C9H13NO6 (P21)
functional: r²SCAN+rVV10
formation energy: -0.48 eV/atom

PtV₂S₄Se₂ (C2/m)
functional: r²SCAN+D3(BJ)
formation energy: -0.77 eV/atom